First-principles data

Formula & Space group & Functional & Result \\
\hline
WNbCe$_{2}$N$_{6}$ & P2$_{1}$/c & r²SCAN & heat of formation -1.3 eV per atom \\
SmRh$_2$Sn$_4$ & Pnma, orthorhombic & r²SCAN & tin 5p occupation number per atom 2.5; Sn 5p-band center vs. E$_F$ (occupied states) -3.54 eV \\